r2SCAN predicts that LaHf2CoIr (space group Cmcm, orthorhombic) has an atomic volume of 21.0 Å3/atom.